Computed values

According to r²SCAN, Zr4Al11Si (space group Pmmm) has an absorption of a small sphere in water (400 to 700 nm) of 11 μm²/μm³ and an absorption of a small sphere in water (700 to 1350 nm) of 4.3 μm²/μm³.